Simulation summary

Compound; Space group; Theory; m*_DOS,e [m_0]; Minimum energy separation to the next conduction band for states near the CBM [eV]; Lightest principal electron mass [m_0]; m*e along the heaviest axis [m_0]; Splitting between the lowest and next conduction bands at the conduction band minimum [eV]; DOS effective mass md* for holes [m_0]
BC₂N; Pmm2; r²SCAN+D4; 0.51; 1.98; 0.32; 1.16; 2.03; 0.69